Calculated properties

Q: What does PBE give for TiSiC₂ (R3m, rhombohedral) (remark: doubtful: it includes the strain energy of another functional's geometry)?
A: The E_f is -0.10 eV/atom.

Q: What does r2SCAN+rVV10 give for Li₂Sb (Cmcm, orthorhombic)?
A: The E_f is -0.61 eV/atom.